Ac3Ga6O14 [P321] by DFT (r2SCAN) → N(EF) 0.44 per eV per atom
YMgAu [P-62m] by DFT (r2SCAN) → N(EF) 0.70 per eV per atom